DFT results

Ti3Al5 (space group C2/m, no. 12) by r2SCAN => cell volume (32 atoms) 506.9 Å³
Cr4Ru (space group I4/m) by OFR2 => cell volume 116.1 Å³, number of atoms in the cell 10
IrTeSe (space group P3m1) by r2SCAN+rVV10 => cell volume 65.94 Å³, number of formula units Z 1
InAlSb2 (space group P-4m2, no. 115) by r2SCAN => cell volume 128.5 Å³, number of formula units Z 1, volume per atom 32.13 Å³
CaTiN2 (space group P4/nmm, no. 129) by r2SCAN => cell volume (8 atoms) 108.0 Å³
PbTa2O6 (space group Pm, no. 6) by r2SCAN => cell volume 628.2 Å³, number of formula units Z 5
NbSnS4 (space group P2/m, no. 10) by PBE+D3(BJ) => cell volume (6 atoms) 126.7 Å³
MnCoGa (space group P-3m1) by r2SCAN => cell volume 76.38 Å³, number of atoms in the cell 6, volume per atom 12.73 Å³
In2AsSb (space group Pmn21) by PET-OMat-S (machine-learned potential) => cell volume 264.1 Å³, number of atoms in the cell 8
WMo3N4 (space group P2/m) by AM05 (remark: doubtful: the cells may differ in a second way, such as a distortion that only some of them made, so their differences needn't come from the stated change) => cell volume 78.70 Å³, number of formula units Z 1
NpNBr (space group P4/nmm) by r2SCAN => cell volume 128.3 Å³, number of formula units Z 2
Fe2CoNi (space group P4/mmm, no. 123) by PBEsol => cell volume 43.95 Å³, number of atoms in the cell 4, volume per atom 10.99 Å³
NdAl2C2 (space group P-3m1) by r2SCAN => cell volume (Z = 1) 68.05 Å³
HfTiTe4 (space group Cmmm) by MACE-MPA-0 (machine-learned potential) => cell volume 366.4 Å³, number of formula units Z 2
Al2AsSb (space group P3m1, no. 156) by PBEsol => cell volume 104.0 Å³, number of formula units Z 1
YSc2GaN4 (space group Pmmm, no. 47) by PET-OMat-S (machine-learned potential) => cell volume 95.81 Å³, number of atoms in the cell 8
KZn4Sb3 (space group P4/mmm, no. 123) by r2SCAN => cell volume (8 atoms) 211.0 Å³, volume per atom 26.37 Å³
Hg2PoTe (space group Cmmm) by r2SCAN+rVV10 => cell volume (Z = 4) 614.7 Å³, volume per atom 38.42 Å³
ordered FeTe0.5Se0.5 (space group R-3m, no. 166) by PET-OMat-S (machine-learned potential) => cell volume (hexagonal axes) 197.6 Å³, number of atoms in the cell 12
TaCoAu (space group Cmcm, no. 63) by r2SCAN => cell volume (Z = 4) 183.0 Å³
BiSb2As (space group R3m, no. 160) by r2SCAN+D4 => cell volume (hexagonal axes, Z = 3) 355.7 Å³
HfVAl2 (space group I4/mmm, no. 139) by PET-MAD-S 1.6 (machine-learned potential) => cell volume 132.0 Å³, number of atoms in the cell 8
Ga5AlPSb5 (space group Cm, no. 8) by SevenNet-0 (machine-learned potential) => cell volume (Z = 2) 682.7 Å³
TaTi2 (space group Fd-3m, no. 227) by PBEsol => cell volume (Z = 8) 402.3 Å³, volume per atom 16.76 Å³
AgAsO3 (space group C2/c) by PBE => cell volume (Z = 8) 634.3 Å³
SrCu2Sn (space group R-3m) by SCAN => cell volume (hexagonal axes, 12 atoms) 270.1 Å³
PbSnS2 (space group P4/mmm) by r2SCAN+SOC => cell volume 102.1 Å³, number of formula units Z 1
CaMgSiO4 (space group I-4, no. 82) by r2SCAN+rVV10 => cell volume (14 atoms) 172.1 Å³
Sr3AuIn3Ge2 (space group P-62m, no. 189) by PBEsol => cell volume (9 atoms) 227.5 Å³
CrB-type ZrSi by PBE => cell volume 141.7 Å³, number of atoms in the cell 8
Hf3Zn2CoGa3 (space group P-6) by PET-OMat-S (machine-learned potential) => cell volume 149.7 Å³, number of atoms in the cell 9
cubic ZrN by PBEsol => cell volume (8 atoms) 94.34 Å³